AgCaTeF (P4/nmm) by r2SCAN+rVV10 => heat of formation -2.09 eV per atom
CdBr₂ (P3̄m1, no. 164) by r2SCAN+rVV10 => heat of formation -1.05 eV per atom [experiment: CdBr2 (C19, R-3m): formation enthalpy = -316.2 kJ/mol, or -1.092 eV/atom (298.15 K)]